Simulation summary

We ran r²SCAN with the coupling to phonons on β-ZrSi in Cmcm and found that its Sommerfeld coefficient γ in r2SCAN, with any correction for spin-orbit coupling is 1.34 mJ/(mol K²).

When Ru3Rh5 in Pmm2 is calculated with r²SCAN with the coupling to phonons, the Sommerfeld coefficient γ in r2SCAN, with any correction for spin-orbit coupling is 33.10 mJ/(mol K²).

When trigonal Zr6CO2 in P-31m is calculated with r²SCAN with the coupling to phonons, the Sommerfeld coefficient γ in r2SCAN, with any correction for spin-orbit coupling is 38.91 mJ/(mol K²).

When monoclinic Ti8C3N4 in C2/m is calculated with r²SCAN with the coupling to phonons, the Sommerfeld coefficient γ in r2SCAN, with any correction for spin-orbit coupling is 11.76 mJ/(mol K²).

We ran r²SCAN with the coupling to phonons on tetragonal Ga2Mg4Ca in P4_2/mnm and found that its Sommerfeld coefficient γ in r2SCAN, with any correction for spin-orbit coupling is 12.05 mJ/(mol K²).

We ran r²SCAN with the coupling to phonons on ScAsS in P3m1 (spin-orbit: if heavy) and found that its Sommerfeld coefficient γ in r2SCAN, with any correction for spin-orbit coupling is 3.34 mJ/(mol K²).

We ran r²SCAN with the coupling to phonons on ZrNb3C4 in R-3m and found that its Sommerfeld coefficient γ in r2SCAN, with any correction for spin-orbit coupling is 11.93 mJ/(mol K²).

When LaMg4Pd in Cmcm (spin-orbit: if heavy) is calculated with r²SCAN with the coupling to phonons, the Sommerfeld coefficient γ in r2SCAN, with any correction for spin-orbit coupling is 14.57 mJ/(mol K²).